According to r2SCAN+rVV10, TlPb2BiO4 in P4mm has a volume of the conventional unit cell of 159.2 Å³ and a number of formula units Z of 1. According to r2SCAN+rVV10, CePd5Ag2 in I4/mmm, no. 139 has a volume of the conventional unit cell of 264.6 Å³, a number of atoms in the cell of 16 and a volume per atom of 16.54 Å³.